Computed values

Calculations on Si in dilute solid solution in Sn2Au [Pbca, #61] with r2SCAN (remark: it replaces Sn; with a chemical potential of 0.0 eV for the replaced atom) yield a solution energy relative to the elemental solute of 0.61 eV.
With r2SCAN, we obtain for Ag in dilute solid solution in NiCrSi [Pnma, #62] (remark: it replaces Cr; with a chemical potential of -0.33 eV for the replaced atom) a solution energy relative to the elemental solute of 0.89 eV.
Calculations on Al in dilute solid solution in InPt5P [P4/mmm, #123] with r2SCAN (remark: it replaces In; with a chemical potential of -2.02 eV for the replaced atom) yield a solution energy relative to the elemental solute of -2.98 eV.
With r2SCAN+rVV10, we obtain for In in dilute solid solution in alpha-tin monoxide [P4/nmm, #129] (remark: it replaces Sn; with a chemical potential of 0.0 eV for the replaced atom) a solution energy relative to the elemental solute of 0.07 eV.